First-principles data

* Y2CoPt3Ga4 (space group P-4m2, no. 115): r²SCAN elastic constant (C11) 135 GPa, elastic constant (C12) 119 GPa, elastic constant (C13) 118 GPa, elastic constant (C33) 177 GPa, elastic constant (C44) 41.9 GPa, elastic constant (C66) 38.7 GPa
* NbFeNiAl (space group F-43m, no. 216): r²SCAN elastic constant (C11) 284 GPa, elastic constant (C12) 144 GPa, elastic constant (C44) 119 GPa
* PbNiF6 (space group R-3, no. 148): r2SCAN+U elastic constant (C15) -3.2 GPa
* Dy3SbO3 (space group C2/m, no. 12): r²SCAN elastic constant (C46) 1.9 GPa
* Mg5PdAu4 (space group P4/mmm, no. 123): r²SCAN elastic constant (C11) 115 GPa, elastic constant (C12) 81.1 GPa, elastic constant (C13) 88.6 GPa, elastic constant (C33) 107 GPa, elastic constant (C44) 58.3 GPa, elastic constant (C66) 56.6 GPa
* C11H11NO5Zn (space group P-1, no. 2): r2SCAN+rVV10 elastic constant (C24) 2.6 GPa, elastic constant (C25) -0.7 GPa, elastic constant (C26) 24.0 GPa, elastic constant (C34) -2.3 GPa, elastic constant (C35) 9.4 GPa, elastic constant (C36) -2.5 GPa
* RhSnTe (space group P21/c, no. 14): r²SCAN elastic constant (C44) 56.6 GPa, elastic constant (C55) 52.9 GPa, elastic constant (C66) 76.4 GPa, elastic constant (C15) 6.1 GPa, elastic constant (C25) -12.7 GPa, elastic constant (C35) -22.3 GPa
* Sc6NiCu5 (space group Cmmm, no. 65): r²SCAN elastic constant (C11) 160 GPa, elastic constant (C12) 65.5 GPa, elastic constant (C13) 72.1 GPa, elastic constant (C22) 161 GPa, elastic constant (C23) 72.2 GPa, elastic constant (C33) 152 GPa
* Ca2Ag (space group I4/mcm): r²SCAN elastic constant (C11) 49.4 GPa, elastic constant (C12) 22.1 GPa, elastic constant (C13) 20.8 GPa, elastic constant (C33) 45.5 GPa, elastic constant (C44) 10.4 GPa, elastic constant (C66) 14.7 GPa
* Ba6As3P (space group P21/c, no. 14): r2SCAN+rVV10 elastic constant (C46) 0.1 GPa
* Ca2CoSbO6 (space group P21/m, no. 11): r2SCAN+U elastic constant (C46) 0.6 GPa
* SrMg3Au2 (space group P6/mmm, no. 191): r²SCAN elastic constant (C11) 79.6 GPa, elastic constant (C12) 36.3 GPa, elastic constant (C13) 45.9 GPa, elastic constant (C33) 89.6 GPa, elastic constant (C44) 28.7 GPa
* HfNiPdPt (space group Pmmm, no. 47): r²SCAN elastic constant (C11) 330 GPa, elastic constant (C12) 171 GPa, elastic constant (C13) 151 GPa, elastic constant (C22) 324 GPa, elastic constant (C23) 160 GPa, elastic constant (C33) 310 GPa
* LiAlB14 (space group Imma, no. 74): r²SCAN elastic constant (C44) 150 GPa, elastic constant (C55) 256 GPa, elastic constant (C66) 180 GPa
* La8Au2Ga (space group C2/m, no. 12): r²SCAN elastic constant (C11) 64.6 GPa, elastic constant (C12) 17.7 GPa, elastic constant (C13) 25.8 GPa, elastic constant (C22) 57.9 GPa, elastic constant (C23) 31.5 GPa, elastic constant (C33) 51.7 GPa
* C18H20N4O8 (space group P-1, no. 2): r2SCAN+rVV10 elastic constant (C45) -2.6 GPa, elastic constant (C46) -1.4 GPa, elastic constant (C56) 4.5 GPa
* Y2Al2Sn (space group Cmmm, no. 65): r²SCAN elastic constant (C11) 152 GPa, elastic constant (C12) 41.1 GPa, elastic constant (C13) 52.3 GPa, elastic constant (C22) 103 GPa, elastic constant (C23) 41.9 GPa, elastic constant (C33) 96.2 GPa
* Ca2PdAuN (space group P4/mmm, no. 123): r²SCAN elastic constant (C11) 134 GPa, elastic constant (C12) 29.7 GPa, elastic constant (C13) 52.0 GPa, elastic constant (C33) 222 GPa, elastic constant (C44) 31.0 GPa, elastic constant (C66) 35.0 GPa
* (NH4)2Cu3(PO3F)4 (space group P21/c, no. 14): r2SCAN+rVV10 elastic constant (C44) 28.7 GPa, elastic constant (C55) 22.5 GPa, elastic constant (C66) 14.8 GPa, elastic constant (C15) -11.6 GPa, elastic constant (C25) -10.4 GPa, elastic constant (C35) -3.1 GPa
* Sc2Hf3TiN6 (space group C2/m, no. 12): r²SCAN elastic constant (C46) -5.7 GPa
* Sc5MgRh4 (space group P4/mmm, no. 123): r²SCAN elastic constant (C11) 188 GPa, elastic constant (C12) 80.3 GPa, elastic constant (C13) 72.9 GPa, elastic constant (C33) 121 GPa, elastic constant (C44) 55.8 GPa, elastic constant (C66) 43.5 GPa
* Mg5Pt2 (space group Ibam, no. 72): r²SCAN elastic constant (C11) 128 GPa, elastic constant (C12) 67.9 GPa, elastic constant (C13) 62.1 GPa, elastic constant (C22) 123 GPa, elastic constant (C23) 47.3 GPa, elastic constant (C33) 124 GPa
* NaLi3BaB6O12 (space group R-3, no. 148): r²SCAN elastic constant (C11) 119 GPa, elastic constant (C12) 48.6 GPa, elastic constant (C13) 39.1 GPa, elastic constant (C33) 111 GPa, elastic constant (C44) 36.9 GPa, elastic constant (C14) -7.5 GPa
* MoRuGe (space group P-6m2, no. 187): r²SCAN elastic constant (C11) 437 GPa, elastic constant (C12) 271 GPa, elastic constant (C13) 92.4 GPa, elastic constant (C33) 485 GPa, elastic constant (C44) 74.5 GPa
* C14H9ClN2O2S (space group P-1): r2SCAN+rVV10 elastic constant (C45) 2.5 GPa, elastic constant (C46) -1.2 GPa, elastic constant (C56) -2.0 GPa
* Zr4FeCoP2 (space group Pm, no. 6): r²SCAN elastic constant (C11) 273 GPa, elastic constant (C12) 101 GPa, elastic constant (C13) 83.3 GPa, elastic constant (C22) 245 GPa, elastic constant (C23) 117 GPa, elastic constant (C33) 234 GPa
* SmRuAsO (space group P4/nmm, no. 129): r²SCAN elastic constant (C11) 214 GPa, elastic constant (C12) 99.7 GPa, elastic constant (C13) 76.9 GPa, elastic constant (C33) 126 GPa, elastic constant (C44) 41.4 GPa, elastic constant (C66) 97.2 GPa
* PdTi4S8 (space group C2/m, no. 12): r²SCAN elastic constant (C46) -5.7 GPa
* ScAu3Zn2 (space group P-3m1): r²SCAN elastic constant (C11) 176 GPa, elastic constant (C12) 112 GPa, elastic constant (C13) 95.6 GPa, elastic constant (C33) 134 GPa, elastic constant (C44) 16.3 GPa, elastic constant (C14) 11.7 GPa
* Sr5SnTe6 (space group C2/m): r2SCAN+rVV10 elastic constant (C11) 66.8 GPa, elastic constant (C12) 18.8 GPa, elastic constant (C13) 27.8 GPa, elastic constant (C22) 66.9 GPa, elastic constant (C23) 27.8 GPa, elastic constant (C33) 58.0 GPa
* NaPb2IO6 (space group P21/c, no. 14): r²SCAN elastic constant (C11) 88.3 GPa, elastic constant (C12) 54.5 GPa, elastic constant (C13) 40.5 GPa, elastic constant (C22) 125 GPa, elastic constant (C23) 43.5 GPa, elastic constant (C33) 104 GPa
* In2CrWO8 (space group Cmmm, no. 65): r2SCAN+U elastic constant (C11) 480 GPa, elastic constant (C12) 46.0 GPa, elastic constant (C13) 165 GPa, elastic constant (C22) 300 GPa, elastic constant (C23) 107 GPa, elastic constant (C33) 398 GPa